Au2HgSiS2Se2 in C2 was studied in rev-vdW-DF2 (remark: doubtful), where its hole mass (harmonic mean over directions) equals 0.907 m_e.

A sheet of HfTeSe4 in C2/m (1 layer) was studied in rVV10, where its hole mass (harmonic mean over directions) equals 0.271 m_e.

tetragonal CS2 in No. 136 (at a pressure of 2 GPa) was studied in LDA (remark: doubtful), where its hole mass (harmonic mean over directions) equals 0.606 m_e.

Within r2SCAN+rVV10, rhombohedral Pb6HgS6Se in No. 160 is found to have a hole mass (harmonic mean over directions) of 0.646 m_e.

tetragonal Ga2Te5 in No. 87 (under +1.12% shear between [001] and [100]) was studied in r2SCAN (remark: doubtful), where its hole mass (harmonic mean over directions) equals 0.470 m_e.

Within r2SCAN+rVV10, monoclinic Ga6P3SbAs2 in No. 8 is found to have a hole mass (harmonic mean over directions) of 0.200 m_e and an energy of mixing from Ga2PAs and Ga2PSb in the Cm structure of 13.91 meV/atom.

Within MVS, rhombohedral Cs3Ag3P2 in No. 166 is found to have a hole mass (harmonic mean over directions) of 1.157 m_e.

tetragonal GeSe2 in No. 92 (under +4.5% shear between [100] and [001]) was studied in LDA, where its hole mass (harmonic mean over directions) equals 0.382 m_e, its median energy of the optical transitions equals 3.571 eV, its energy relative to the unstrained cell equals 4.254 meV/atom and its shear stress equals 1.204 GPa.

orthorhombic CdNiO2 in No. 47 was studied in HSE06 (remark: doubtful), where its hole mass (harmonic mean over directions) equals 0.651 m_e.

Within r2SCAN, monoclinic Ag4Au2TaNbSe7S in No. 6 is found to have a hole mass (harmonic mean over directions) of 0.581 m_e, a highest zone-centre vibration of the computed cell of 377.4 cm⁻¹ and an energy of mixing from Ag4Au2TaNbS8 and Ag4Au2TaNbSe8 in the P-4m2 structure of -2.344 meV/atom.

Within BLYP, AgSbO2 in Pnma is found to have a hole mass (harmonic mean over directions) of 0.993 m_e.

cubic Ba4As2S in No. 227 was studied in r2SCAN, where its hole mass (harmonic mean over directions) equals 1.654 m_e.

Within rVV10, triclinic C4H8N2O2Se in No. 2 (under uniaxial strain of -3% in the [010] direction) (remark: doubtful) is found to have a hole mass (harmonic mean over directions) of 3.191 m_e.

In3Al2PAs4 in R3m was studied in WC, where its hole mass (harmonic mean over directions) equals 0.115 m_e.

Within LDA, Mo2O2ICl7 in P1 (at 0.5 GPa) (remark: doubtful) is found to have a hole mass (harmonic mean over directions) of 2.246 m_e.

Within PBEsol, monoclinic AgAlSe2O8 in No. 12 (remark: doubtful) is found to have a hole mass (harmonic mean over directions) of 4.668 m_e.